DFT results

| Compound | Space group | Method | Real permittivity ε′ at 633 nm | Imaginary part of the dielectric function at 633 nm |
|---|---|---|---|---|
| ErNiC2 | Amm2 | r2SCAN | 8.5 | 16 |
| YCuIn | Pmma | r2SCAN | -3.3 | 18 |
| Hf5Zr2N2 | #12 | r2SCAN | -1.5 | 21 |
| Cu4Al | #11 | r2SCAN | -18 | 7.0 |
| SrRhAl6 | #123 | r2SCAN | -2.2 | 14 |
| Ca3Ag4Zn4 | C2/m | r2SCAN | -15 | 7.9 |
| Y2RhIr3Si4 | #115 | r2SCAN | -2.6 | 16 |
| Sc5GeBi4 | I4/m | r²SCAN+rVV10 | 8.1 | 14 |
| Sc3Ni3In | #63 | r2SCAN | -0.89 | 19 |
| Pt3AlO8 | #166 | r²SCAN+rVV10 | 5.5 | 0.68 |
| Ta4NiGe | #97 | r2SCAN | 3.1 | 19 |
| Ca3HfPd4 | #123 | r2SCAN | -9.9 | 8.4 |
| La3Pd2Zn4 | C2/m | r2SCAN | -11 | 8.8 |
| In5Sn2Bi | #55 | r2SCAN | -22 | 27 |
| Y8Ge3Se3S | #166 | r²SCAN+rVV10 | 4.6 | 11 |
| AuInGa2 | #11 | r2SCAN | -26 | 34 |
| Sc5CN4 | #87 | r2SCAN | 2.9 | 6.8 |
| BaAg2Al6 | #123 | r2SCAN | -15 | 31 |
| Sc2Pd4GeSi | #38 | r2SCAN | 3.0 | 18 |
| Ca3Ni2 | #148 | r2SCAN | -3.5 | 14 |
| SrPt3Zn2 | #191 | r2SCAN | -1.1 | 20 |
| Ba2Pt2Ga | C2/c | r2SCAN | -2.7 | 17 |
| RhPt4In | #12 | r2SCAN | -13 | 25 |
| BaAu4In | #12 | r2SCAN | -11 | 15 |